formula	space group	functional	optical absorption per unit volume of a small spherical particle in water between 400 and 700 nm [μm²/μm³]	optical absorption per unit volume of a small spherical particle in water between 700 and 1350 nm [μm²/μm³]
Ta4CuSi	I422	r²SCAN	12	4.6